Ni₃CoY₂Si₃Ge [P4̄m2] / GGA-PBEsol / total magnetic moment: 0.34 μB per formula unit